With PBEsol+DMFT, we obtain for Nb3Co2Al3 (space group P-62m, no. 189) a γ of 31.872 mJ/(mol K²).

With PBEsol+DMFT, we obtain for HfTiAu2 (space group C2/m, no. 12) ([100] axis strained uniaxially by +1.2%) a γ of 26.668 mJ/(mol K²).

With PBEsol+DMFT, we obtain for Ba2Pt2RhAuB4 (space group C222) a γ of 7.76 mJ/(mol K²).

Calculations on TaTi (space group P-6m2, no. 187) (superlattice period 1 + 1) with PBEsol+DMFT yield a γ of 7.818 mJ/(mol K²).

Calculations on SnVMoS6 (space group P3m1, no. 156) (pressurized to 3 GPa) with PBEsol+DMFT yield a γ of 23.445 mJ/(mol K²).

With PBEsol+DMFT, we obtain for RhPt2Cu (space group Pmmm, no. 47) (in the unit cell of CoPt2Cu) a γ of 13.380 mJ/(mol K²).

Calculations on Sr2Ti2Bi2OF2 (1 0 0) (space group I4/mmm, no. 139) (thickness t = 4.1 Å) with PBEsol+DMFT yield a γ of 44.613 mJ/(mol K²).

With PBEsol+DMFT, we obtain for anti-CdI2-type dititanium monoxide (Ti2O) ([0001]–[1-100] shear strain: +6.75%) a γ of 3.111 mJ/(mol K²).